Computed values

[DFT-r2SCAN] orthorhombic MoFe₁₄Co (Cmmm): unit cell volume = 378.2 Å³, number of formula units Z = 2
[r²SCAN+SOC] orthorhombic Hg₂ZnSSe₂ (Imm2): unit cell volume = 307.4 Å³, number of atoms in the cell = 12
[DFT-r2SCAN] Bi(HCO2)3 (R3m): unit cell volume (hexagonal axes) = 395.1 Å³, number of atoms in the cell = 39
[r²SCAN+rVV10] tetragonal Li₄Ir (P4/mcc): unit cell volume = 170.3 Å³, number of formula units Z = 2
[DFT-r2SCAN] monoclinic La₂GaCu₃O₆ (C2/m): unit cell volume (Z = 2) = 370.4 Å³
[optB86b-vdW] monoclinic tantalum triselenide (P2₁/m): unit cell volume = 521.0 Å³, number of atoms in the cell = 24
[BLYP] rutile MgF2 (P42/mnm): unit cell volume (Z = 2) = 69.00 Å³, volume per atom = 11.50 Å³
[DFT-PBEsol] cubic lutetium digermanate: unit cell volume = 946.0 Å³, number of formula units Z = 8, volume per atom = 10.75 Å³
[SevenNet-0 (machine-learned potential)] Co3PdNi (Cmcm): unit cell volume (Z = 4) = 238.2 Å³, volume per atom = 11.91 Å³
[DFT-HSE06] tetragonal Y₆In₃O₂ (I4/mmm): unit cell volume (22 atoms) = 541.5 Å³
[rev-vdW-DF2] monoclinic bismuth orthotantalate (C2/m): unit cell volume = 173.3 Å³, number of atoms in the cell = 12, volume per atom = 14.44 Å³
[WC] Pb2Sn2SSe3 (Pmm2): unit cell volume = 218.1 Å³, number of formula units Z = 1